Simulation summary

## Mg2Y3 intermetallic (space group P4/mmm)
DFT-LDA results
unit cell volume: 262.8 Å³
number of atoms in the cell: 10

## C6H4F4Br2N2 (space group P-1)
HSE06+D3 results
unit cell volume (18 atoms): 250.1 Å³
volume per atom: 13.90 Å³

## InTaN2O (space group C2/m)
PET-OMat-S (machine-learned potential) results
unit cell volume (20 atoms): 249.9 Å³

## B2NP (space group P-4m2)
r2SCAN meta-GGA results
unit cell volume: 34.83 Å³
number of atoms in the cell: 4
volume per atom: 8.707 Å³

## Y2Se3 (space group P-3m1)
sX-LDA results
unit cell volume: 127.5 Å³
number of atoms in the cell: 5

## B1 cadmium(II) oxide
GGA-PBE results
unit cell volume: 109.2 Å³
number of formula units Z: 4
volume per atom: 13.65 Å³

## cadmium zinc sulfide (Cd3ZnS4) (space group Pm)
Stillinger-Weber (force field) results
unit cell volume: 375.7 Å³
number of formula units Z: 2

## erbium palladium silicide (ErPd2Si2) (space group I4/mmm)
r2SCAN meta-GGA results
unit cell volume: 167.2 Å³
number of formula units Z: 2

## tantalum niobium carbide (TaNb2C2) (space group C2/m)
r2SCAN meta-GGA results
unit cell volume: 128.9 Å³
number of formula units Z: 2

## gallium hydride (Ga5H9) (space group I4mm)
r²SCAN+D3(BJ) results
remark: doubtful: two programs disagree under rev-vdW-DF2
unit cell volume: 449.1 Å³
number of atoms in the cell: 28

## Pb3GeSn2 (space group P3m1)
PET-OMat-S (machine-learned potential) results
unit cell volume (Z = 1): 226.7 Å³
volume per atom: 37.78 Å³

## lithium magnesium boride (Li2MgB4) (space group R-3m)
rev-vdW-DF2 results
unit cell volume (hexagonal axes): 225.1 Å³
number of formula units Z: 3

## HfMnNiZn2Ge4 (space group Amm2)
r2SCAN meta-GGA results
unit cell volume: 2583 Å³
number of atoms in the cell: 144

## La31Sb (space group Pm-3m)
r2SCAN meta-GGA results
unit cell volume (Z = 1): 1155 Å³

## Sr3Au8Sn3 intermetallic (space group Pnnm)
r2SCAN meta-GGA results
unit cell volume: 653.0 Å³
number of formula units Z: 2
volume per atom: 23.32 Å³

## Sr8Mn2FeN8 (space group C2/m)
r2SCAN meta-GGA results
unit cell volume: 719.3 Å³
number of atoms in the cell: 38

## titanium tin oxide (Ti5Sn3O) (space group P63/mcm)
r²SCAN+rVV10 results
unit cell volume (Z = 2): 296.5 Å³
volume per atom: 16.47 Å³

## WCo4Pt intermetallic (space group F-43m)
PET-OMat-S (machine-learned potential) results
unit cell volume: 290.3 Å³
number of atoms in the cell: 24
volume per atom: 12.10 Å³

## Fr2Mn2BrCl5 (space group Amm2)
r²SCAN+rVV10 results
remark: not the ground state
unit cell volume: 587.0 Å³
number of atoms in the cell: 20
volume per atom: 29.35 Å³

## In4O5Te (space group C2/m)
r²SCAN+rVV10 results
unit cell volume (20 atoms): 339.5 Å³
volume per atom: 16.98 Å³

## Sc2Fe3Al intermetallic (space group P63/mmc)
r2SCAN meta-GGA results
unit cell volume (12 atoms): 182.9 Å³

## scandium tantalate (ScTaO4) (space group Pnc2)
GGA-PBEsol results
unit cell volume: 138.5 Å³
number of formula units Z: 2

## AlBNP (space group P-6m2)
PBEsol+D3(BJ) results
unit cell volume: 53.72 Å³
number of atoms in the cell: 4

## calcium palladium tin germanide (Ca2Pd2SnGe3) (space group Cm)
GGA-PBEsol results
unit cell volume (16 atoms): 315.5 Å³

## Ga2Sn intermetallic (space group I4/mmm)
r2SCAN meta-GGA results
unit cell volume: 127.0 Å³
number of atoms in the cell: 6

## Si2S3O (space group C2)
HSE06 hybrid DFT results
unit cell volume: 250.2 Å³
number of atoms in the cell: 12

## silver aluminum oxide (AgAlO2) (space group P3m1)
r2SCAN meta-GGA results
unit cell volume: 42.75 Å³
number of atoms in the cell: 4

## tetragonal LaOF (space group P4/nmm)
GGA-PBEsol results
unit cell volume (6 atoms): 94.10 Å³
volume per atom: 15.68 Å³

## YSc4AlN6 (space group Pmmm)
HSE06 hybrid DFT results
unit cell volume (Z = 1): 136.9 Å³

## zirconium niobium gallium carbide (ZrNbGaC) (space group P-6m2)
r²SCAN-L results
unit cell volume: 124.8 Å³
number of atoms in the cell: 8

## Cu2HgSiTe4 (space group I-4)
GGA-PBE results
unit cell volume (Z = 2): 463.8 Å³

## MnFe4Co6Si (space group Immm)
r2SCAN meta-GGA results
unit cell volume: 272.2 Å³
number of formula units Z: 2